crystal	space group	case	functional	result
LiMgCd6	P-6m2, hexagonal	-	DFT-r2SCAN	reflectance at a wavelength of 450 nm 84 %; reflectance at a wavelength of 550 nm 81 %; reflectance at a wavelength of 633 nm 83 %; reflectance at a wavelength of 650 nm 84 %
BaZn2Ga3	P6/mmm, hexagonal	-	DFT-r2SCAN	bare Drude plasma energy 6.76 eV; lowest principal unscreened plasma frequency 6.55 eV; lowest volume plasmon energy Ep 11.98 eV; localised surface plasmon Q factor (−ε1/ε2) for 633 nm light 0.49; solar absorptivity of the opaque material 28 %; luminous transmittance of a 10 nm thick film 17 %
ScAg2O4	I4_1/a, tetragonal	+1.5% uniaxial strain parallel to [001]	DFT-r2SCAN	volume per atom 11.6 Å3/atom
NaPu2Br6	R3	-	r²SCAN+U	energy above hull (E_hull) 20 meV atom⁻¹; ρ_calc 5.02 g/cm^3
Na3CeSc2S6	C2/m, monoclinic	-	DFT-HSE06	calculated smallest direct band-gap energy Eg,dir 2.59 eV
LaSnF5	C2/c, monoclinic	-	DFT-r2SCAN	calculated bandgap 4.41 eV
C6H8CdN10O2	Fdd2, orthorhombic	-	r²SCAN+SOC	Eg (r2SCAN+SOC) 4.70 eV
In4SbTe3	I4/mmm, tetragonal	-	r²SCAN+rVV10	ε2^inter(3 eV) 14; ε2^inter(5 eV) 6.3